[r2SCAN] trigonal In6NiMgSr2 (space group No. 164): E_hull = 83 meV per atom, E_coh = 2.81 eV per atom, DOS(EF) = 0.45 per eV per atom, band value of the electronic specific heat coefficient = 10.6 mJ/(mol K²), volumetric mass density = 5.97 g/cm³
[r2SCAN+rVV10] cubic Y6LaTe8 (space group No. 225): E_hull = 31 meV per atom, E_coh = 5.00 eV per atom, DOS(EF) = 0.38 per eV per atom, band value of the electronic specific heat coefficient = 13.7 mJ/(mol K²), volumetric mass density = 6.08 g/cm³, ΔEf with SOC = -1.636 eV per atom
[PBEsol+DMFT] ScCoBN (space group P4/nmm): electronic specific-heat coefficient γ = 3.316 mJ/(mol K²)
[r2SCAN] Sc2Fe3Si (space group P63/mmc): E_hull = 0.0 meV per atom, E_coh = 4.89 eV per atom, DOS(EF) = 0.20 per eV per atom, band value of the electronic specific heat coefficient = 2.88 mJ/(mol K²), volumetric mass density = 5.45 g/cm³
[r2SCAN] La2AgAl (space group Pmm2): E_hull = 47 meV per atom, E_coh = 3.90 eV per atom, DOS(EF) = 0.80 per eV per atom, band value of the electronic specific heat coefficient = 7.56 mJ/(mol K²), volumetric mass density = 6.42 g/cm³
[r2SCAN+rVV10] rhombohedral Bi2SrTe4 (space group No. 166): phonon entropy Sph(50 K) = 71.4 J/(mol K), phonon entropy Sph(100 K) = 162.4 J/(mol K), phonon entropy Sph(200 K) = 274.4 J/(mol K), phonon entropy Sph(298 K) = 342.3 J/(mol K), phonon entropy Sph(600 K) = 463.4 J/(mol K), phonon entropy Sph(1000 K) = 552.3 J/(mol K)
[r2SCAN] tetragonal Al2CuPtLa (space group No. 129): E_hull = 22 meV per atom, E_coh = 4.96 eV per atom, DOS(EF) = 0.72 per eV per atom, band value of the electronic specific heat coefficient = 8.55 mJ/(mol K²), volumetric mass density = 7.81 g/cm³, ΔEf with SOC = -0.825 eV per atom
[PBEsol+DMFT] orthorhombic Ni2CoTe2 (space group No. 72): electronic specific-heat coefficient γ = 8.815 mJ/(mol K²)
[r2SCAN, harmonic] tetragonal Mg2Sr2Li5O2F9 (space group No. 99): upper-to-lower edge frequency ratio of the lowest phonon band gap (r2SCAN, 1 if no gap) = 1, zero-point energy (ZPE) calculated with r2SCAN = 56.9 meV per atom, DFT (r2SCAN) vibrational entropy at T = 298 K = 404 J/(mol K), harmonic ρc_v(298 K) from r2SCAN = 3.15 MJ/(m³·K)
[r2SCAN] ZrMn2Ge2 (space group I4/mmm): E_hull = 69 meV per atom, E_coh = 4.40 eV per atom, DOS(EF) = 0.47 per eV per atom, band value of the electronic specific heat coefficient = 5.60 mJ/(mol K²), volumetric mass density = 7.35 g/cm³
[r2SCAN] hexagonal AlAg3Ca2 (space group No. 194): E_hull = 0.0 meV per atom, E_coh = 3.05 eV per atom, DOS(EF) = 0.41 per eV per atom, band value of the electronic specific heat coefficient = 5.82 mJ/(mol K²), volumetric mass density = 5.55 g/cm³
[r2SCAN] rhombohedral ordered In0.5Ga0.5O (space group No. 166): constant-volume heat capacity (Cv, 50 K) = 7.4 J/(mol K), constant-volume heat capacity (Cv, 100 K) = 18.0 J/(mol K), constant-volume heat capacity (Cv, 200 K) = 33.0 J/(mol K), constant-volume heat capacity (Cv, 298 K) = 40.2 J/(mol K), constant-volume heat capacity (Cv, 600 K) = 47.0 J/(mol K), constant-volume heat capacity (Cv, 1000 K) = 48.8 J/(mol K)
[r2SCAN] tetragonal Zr2Ge (space group No. 139): E_hull = 57 meV per atom, E_coh = 5.84 eV per atom, DOS(EF) = 0.52 per eV per atom, band value of the electronic specific heat coefficient = 3.66 mJ/(mol K²), volumetric mass density = 7.06 g/cm³
[r2SCAN] Ba3LuRu2O9 (space group P63/mmc): constant-volume heat capacity (Cv, 50 K) = 74 J/(mol K), constant-volume heat capacity (Cv, 100 K) = 159 J/(mol K), constant-volume heat capacity (Cv, 200 K) = 258 J/(mol K), constant-volume heat capacity (Cv, 298 K) = 306 J/(mol K), constant-volume heat capacity (Cv, 600 K) = 354 J/(mol K), constant-volume heat capacity (Cv, 1000 K) = 366 J/(mol K)
[PBEsol+DMFT] anti-CdI2-type dititanium oxide (Ti2O), +0.5% strain applied along the [0001] axis: electronic specific-heat coefficient γ = 2.985 mJ/(mol K²)
[r2SCAN] tetragonal Cu3Pd4Y (space group No. 123): E_hull = 86 meV per atom, E_coh = 4.43 eV per atom, DOS(EF) = 0.31 per eV per atom, band value of the electronic specific heat coefficient = 5.92 mJ/(mol K²), volumetric mass density = 9.78 g/cm³